Calculated properties

We ran r2SCAN+rVV10 on single-layer PbI2 on a Cu(100) electrode and found that its unrelaxed work of separation W_sep is 0.482 J/m2, its vertical separation d_z at the interface is 2.72 Å, its contact work function is 4.61 eV and its vacuum level with the sheet relative to that without it is -0.672 eV.

When NaLiUF6 [P42nm] is calculated with HSE06, the size of the largest magnetic moment inside any uranium atomic sphere is 1.66 μB.

We ran r2SCAN on CsCa(N3)3·H2O [P-1] and found that its energy above hull (E_hull) is 206 meV per atom, its cohesive energy per atom is 4.20 eV atom⁻¹ and its crystal density is 2.49 g cm⁻³.

We ran r2SCAN on ZnB2O4 [C2/c, no. 15] (absolute temperature 300 K) and found that its frequency ω at which the normalized cumulative κ_L of 100 nm grains reaches 50% is 202 cm^-1 and its frequency ω at which the normalized cumulative κ_L of 100 nm grains reaches 90% is 573 cm^-1.

We ran r2SCAN+rVV10 on CsMg(NH)(NH2) [Pnma] and found that its energy above hull (E_hull) is 0.0 meV per atom, its cohesive energy per atom is 3.35 eV atom⁻¹ and its crystal density is 3.32 g cm⁻³.

We ran PET-MAD-S 1.6 (machine-learned potential) on BaPtH2 [R-3m, no. 166] (remark: without LO-TO splitting) and found that its top zone-centre optical mode is 2026 cm^-1.

We ran r2SCAN+rVV10 on KGdS2 [R-3m, no. 166] (absolute temperature 600 K) and found that its κ_L is 2.3 W/(m K), its κ_L (isotopically pure) is 2.4 W/(m K), its lattice thermal conductivity at a grain size of 100 nm is 1.9 W/(m K), its thermal diffusivity due to phonons is 1.5 mm²/s, its isochoric volumetric heat capacity is 1.56 MJ/(m³ K) and its heat-capacity-weighted anharmonic linewidth (% of frequency) is 3.3.

When C18H14ClP [P-1, no. 2] is calculated with r2SCAN+rVV10, the electron density-of-states effective mass is 6.1 m_0, the N_c at 300 K is 3.7e+20 cm^-3, the energy separation to the next conduction band is 0.01 eV, the hole effective mass m_p* is 17 m_0, the hole DOS effective mass is 8.9 m_0 and the 300 K effective density of valence-band states N_V is 6.7e+20 cm^-3.

We ran r2SCAN on Ba2Pt4CuGa3 [P-4m2, no. 115] and found that its orbital-resolved DOS at E_F for Ba 5d (eV⁻¹ per Ba atom) is 0.38, its orbital-resolved DOS at E_F for Pt 5d (eV⁻¹ per Pt atom) is 0.29, its orbital-resolved DOS at E_F for Cu 3d (eV⁻¹ per Cu atom) is 0.11, its orbital-resolved DOS at E_F for Ga 4s (eV⁻¹ per Ga atom) is 0.085 and its orbital-resolved DOS at E_F for Ga 4p (eV⁻¹ per Ga atom) is 0.48.

We ran r2SCAN + spin-orbit coupling on CdZnSi2As4 [I-4, no. 82] and found that its undoped thermopower S at 900 K with relaxation time inversely proportional to the DOS is -651 μV/K.

We ran r2SCAN+U on TaV2O6 [P4_2/mnm, no. 136] and found that its crystal density is 6.58 g cm⁻³ and its E_hull (compound itself excluded from the hull) is 8 meV per atom.

When W2Rh9Ga [P4/mmm] is calculated with r2SCAN, the interband part of Im ε(ω) at a photon energy of 0.5 eV is 43, the interband part of Im ε(ω) at a photon energy of 0.75 eV is 45, the interband part of Im ε(ω) at a photon energy of 1 eV is 57, the interband part of Im ε(ω) at a photon energy of 1.25 eV is 57, the interband part of Im ε(ω) at a photon energy of 1.5 eV is 54 and the interband part of Im ε(ω) at a photon energy of 2 eV is 46.

We ran r2SCAN on Sc2Zr3TaN6 [C2/m, no. 12] and found that its interband part of Im ε(ω) at a photon energy of 3 eV is 0.85 and its interband part of Im ε(ω) at a photon energy of 5 eV is 5.6.

When TlCu2TcCl8 [P-1, no. 2] is calculated with r2SCAN+U+rVV10, the avg. Bader charge (Tl) is 0.80 e, the avg. Bader charge (Cu) is 0.83 e, the avg. Bader charge (Tc) is 1.71 e and the avg. Bader charge (Cl) is -0.52 e.

When a sheet of HfPtSe3Te [Cm] (2 layers) is calculated with rVV10, the cleaving energy is 0.41 J/m2.

We ran r2SCAN + spin-orbit coupling on CaCrNiP2 [I-4m2, no. 119] and found that its m_L(Cr) with spins along the c direction is -0.014 μB, its m_L(Ni) with spins along the c direction is 0.027 μB and its orbital magnetic moment of nickel with spins along the a axis is 0.015 μB.

When SrCaFeGeO6 [P4/nmm, no. 129] is calculated with PBEsol, the formation enthalpy is -2.20 eV atom⁻¹.

We ran r2SCAN on La2GaGe [Amm2, no. 38] and found that its magnetic moment per atom is 0.26 Bohr magnetons per atom.

We ran r2SCAN+rVV10 on Cs2AgAuCl6 [Fm-3m, no. 225] and found that its maximum chlorine nuclear quadrupole resonance (NQR) frequency is 22.7 MHz.

We ran PBEsol on V7Mo [P4/mmm, no. 123] and found that its atomic volume is 13.2 Å3/atom.

We ran optB88-vdW on PdPtAg10 [C2/m, no. 12] (remark: doubtful: it includes the strain energy of another functional's geometry) and found that its mixing enthalpy with respect to Cmmm PdAg5 and Cmmm PtAg5 is -1.877 meV per atom.

We ran HSE06 on NaCaIrH6 [P4_2/mmc, no. 131] and found that its calculated band gap is 4.62 eV.

We ran r2SCAN on vacancy-ordered double perovskite Rb2SnCl6 and found that its static relative permittivity is 6.4.

When MgCdSe2 [Pmc21] is calculated with r2SCAN+rVV10, the atomic volume is 27.2 Å3/atom.

When AcBi2O4At [P4/mmm, no. 123] is calculated with r2SCAN + spin-orbit coupling, the valence-band spin-splitting energy is 0.00 meV, the coefficient α of the SOC-induced valence-band spin splitting is 0.00 eV Å, the energy separation of the spin-split conduction bands is 0.00 meV and the spin-splitting parameter α of the conduction band is 0.00 eV Å.

When a vacancy on the carbon sublattice (VC) in C9H7NO4Zn [C2/c, no. 15] (8f site, fractional coordinates 0.22, 0.28, 0.77) is calculated with HSE06, the transition level ε(2+/0) measured from the VBM is 1.74 eV and the transition level ε(2+/0) measured down from the CBM is 2.96 eV.

When FeIr3 [Cmmm, no. 65] is calculated with r2SCAN, the avg. Bader charge (Fe) is 0.84 e and the avg. Bader charge (Ir) is -0.28 e.

We ran r2SCAN on CsAs4F13 [I-4, no. 82] and found that its valence-band hole effective mass within the ab plane is 7.1 m_0 and its effective hole mass along the crystallographic c axis is 11 m_0.

When the (001) surface of Nb7Pd4Pt12Au4 [Cm, no. 8] (slab: large) is calculated with BEEF-vdW, on RPBE's structures, the H adsorption energy (BEEF-vdW) is -0.04 eV, the OH adsorption energy (BEEF-vdW) is 0.83 eV and the BEEF-vdW adsorption energy difference E_ads(H) − E_ads(OH) is -0.87 eV.

We ran r2SCAN+U on FeIn2SnO6 [P1, no. 1] and found that its atomic volume is 12.2 Å3/atom.

When TiPtIn [P-62m] is calculated with PBEsol+DMFT, the highest long-lived on-site d-electron moment in the paramagnetic (PM) phase is 0.345 μB, the max. d-shell μ_inst is 1.636 μB and the quasiparticle mass enhancement 1/Z is 1.384.

We ran PBEsol on a neutral vacancy on the zinc sublattice (VZn) (next to 1 Al and 1 Zn) in Sr3Zn3Al [P-1, no. 2] (pure-element reservoirs, 28-atom supercell) and found that its formation energy E_f is 0.72 eV.